DFT results

Ca3Ni7B2 (space group R-3m), (10-14) slab, NSP calculation by DFT-r2SCAN => workfunction 3.13 eV
NbRhNi (space group Amm2), (010) surface, 5.4 Å film by DFT-HSE06 (remark: doubtful: the cell's symmetry or starting geometry may have kept it from a lower structure) => workfunction 4.43 eV
TiMo2Se4S2 (space group P3m1), (0001) slab, outermost layer S, subsurface Ti, S and Se by r2SCAN+rVV10 => workfunction 6.09 eV
LaRu4P12 (space group Im-3), (211) slab, outermost layer P, subsurface P, P, P and Ru2P2 by DFT-r2SCAN => workfunction 5.07 eV
MoNi2Zn, (110) slab, film thickness ~7 Å by DFT (LDA) => workfunction 4.46 eV
IrBi2 (space group P21/c), (010) surface, ending in Bi over Ir by r2SCAN+rVV10 => workfunction 4.40 eV
Ca3Mg3In2Ga (space group P-62m), (11-21) slab, outermost layer half a layer of Mg, subsurface half a layer of Ga and Ca by DFT-r2SCAN => workfunction 3.46 eV
Nb2VAl (space group Fm-3m), (210) slab by r2SCAN+rVV10 => workfunction 4.13 eV
MgZr3 (space group Pm-3n), (100) slab by DFT-r2SCAN => workfunction 3.62 eV
Ag3CuAl2, (110) slab, thickness t ≈ 9 Å (ordered-cell indices), Pt substitution at the outermost Ag sites by vdW-DF2 (remark: doubtful) => workfunction 4.53 eV
LaYBi (space group I4/mmm), (100) slab, slab thickness = 8.9 Å by DFT-HSE06 => workfunction 3.09 eV
Y6GaSe2S3 (space group C2/m), (131) slab by r2SCAN+rVV10 => workfunction 2.78 eV